Simulation summary

At the r2SCAN level, Co2Fe2Ni3 (Cm) shows a mean distance from the Fe site to its 12 nearest neighbours of 2.498 Å.

At the HSE06 level, Ba2AlSi2O7Cl (P4bm) shows a calculated least direct gap of 6.63 eV, a density of 4.39 g/cm³ and an energy above competing phases of 70 meV/atom.

According to r2SCAN+rVV10, amorphous GeAs4Te5 (remark: a learned potential made the glass) has a harmonic heat capacity (100 K) of 0.187 J/(g K), a harmonic heat capacity (150 K) of 0.215 J/(g K), a harmonic heat capacity (200 K) of 0.228 J/(g K), a harmonic heat capacity (250 K) of 0.234 J/(g K), a harmonic heat capacity (300 K) of 0.238 J/(g K) and a harmonic heat capacity (400 K) of 0.242 J/(g K).

According to r2SCAN+rVV10 with HSE06 band edges, orthorhombic Ag2GeS3(110) with a hexagonal CdS(10-10) overlayer, lattice match 3 has a valence offset (film less substrate) of -0.569 eV and a conduction offset (film less substrate) of 0.00156 eV.